DFT results

SrGa2O4 (space group No. 14), electrons as charge carriers by HSE06+SOC => Seebeck coefficient at 900 K (doping 1e+18 per cm³) -510 μV/K, Seebeck coefficient at 900 K (doping 1e+19 per cm³) -314 μV/K, Seebeck coefficient at 900 K (doping 1e+20 per cm³) -138 μV/K
TiO2(B) (space group No. 12), hole transport by HSE06+SOC (remark: The holes are so heavy that they may hop rather than move in bands, which the calculation assumes) => Seebeck coefficient at 900 K (doping 1e+18 per cm³) 878 μV/K, Seebeck coefficient at 900 K (doping 1e+19 per cm³) 680 μV/K, Seebeck coefficient at 900 K (doping 1e+20 per cm³) 482 μV/K, Seebeck coefficient at 900 K (doping 1e+21 per cm³) 284 μV/K
BaSn(BO3)2 (space group No. 148), electrons as charge carriers by HSE06+SOC => Seebeck coefficient at 900 K (doping 1e+18 per cm³) -610 μV/K, Seebeck coefficient at 900 K (doping 1e+19 per cm³) -413 μV/K, Seebeck coefficient at 900 K (doping 1e+20 per cm³) -225 μV/K, Seebeck coefficient at 900 K (doping 1e+21 per cm³) -81 μV/K
MgHgO2 (space group R-3m), holes by r2SCAN+SOC => Seebeck coefficient at 900 K (doping 1e+18 per cm³) 831 μV/K, Seebeck coefficient at 900 K (doping 1e+19 per cm³) 633 μV/K, Seebeck coefficient at 900 K (doping 1e+20 per cm³) 436 μV/K, Seebeck coefficient at 900 K (doping 1e+21 per cm³) 248 μV/K
Mg2GeO4 (space group Pnma), electrons by HSE06+SOC => Seebeck coefficient at 900 K (doping 1e+18 per cm³) -518 μV/K, Seebeck coefficient at 900 K (doping 1e+19 per cm³) -322 μV/K, Seebeck coefficient at 900 K (doping 1e+20 per cm³) -145 μV/K
PtSe2 (space group R-3m), electrons by r2SCAN+SOC (remark: The undoped crystal's own electrons and holes change the coefficient by 10 μV/K or more up to 10¹⁹ per cm³ at 600 K and up to 10²⁰ at 900 K, and the second set's often at heavier doping and lower temperature too. Those values hang on the gap, and on giving electrons and holes the same relaxation time. r2SCAN usually makes a gap too narrow. HSE06 gives these bands a gap of 0.76 eV) => Seebeck coefficient at 900 K (doping 1e+18 per cm³) -200 μV/K, Seebeck coefficient at 900 K (doping 1e+19 per cm³) -263 μV/K, Seebeck coefficient at 900 K (doping 1e+20 per cm³) -318 μV/K, Seebeck coefficient at 900 K (doping 1e+21 per cm³) -152 μV/K
orthorhombic AgInS2, electrons as charge carriers by HSE06+SOC => Seebeck coefficient at 900 K (doping 1e+18 per cm³) -414 μV/K, Seebeck coefficient at 900 K (doping 1e+19 per cm³) -224 μV/K, Seebeck coefficient at 900 K (doping 1e+20 per cm³) -81 μV/K
β-AuSe, electrons as charge carriers by HSE06+SOC => Seebeck coefficient at 900 K (doping 1e+18 per cm³) -66 μV/K, Seebeck coefficient at 900 K (doping 1e+19 per cm³) -93 μV/K, Seebeck coefficient at 900 K (doping 1e+20 per cm³) -155 μV/K